Computed values

crystal; symmetry; method; result
InNi2Sc2; P4/mbm, #127; r2SCAN meta-GGA; "superconducting temperature at other mu star (0.10) 0.00 K; superconducting temperature at other mu star (0.16) 0.00 K"
Ir5Sc4Ca; P4/mmm, #123; r2SCAN meta-GGA; "colour CIELAB (L*) 79; colour CIELAB (a*) 3; colour CIELAB (b*) 25; colour CIELAB (C*) 26"